{"compound": "HfScCoNi", "space_group": "Amm2", "method": "r²SCAN", "min. optical phonon freq. at Γ (imag. as negative) [cm-1]": 121.6}
{"compound": "Zr4AuAlN2", "space_group": "P-6m2, hexagonal", "method": "PBEsol", "min. optical phonon freq. at Γ (imag. as negative) [cm-1]": 61.76, "ab-plane electron-phonon resistivity at 300 K [uOhm cm]": 40.86, "c-axis ρe-ph at 300 K [uOhm cm]": 106.3, "e-ph coupling constant": 0.526, "electronic mean free path ℓ at 300 K [nm]": 4.034}
{"compound": "AuCu2Sn3", "space_group": "P-3m1, trigonal", "method": "PET-MAD-S 1.6 (machine-learned potential)", "min. optical phonon freq. at Γ (imag. as negative) [cm-1]": 36.29}
{"compound": "SiBiSe3", "space_group": "P-31m", "method": "r2SCAN+D3(BJ)", "min. optical phonon freq. at Γ (imag. as negative) [cm-1]": 27.90}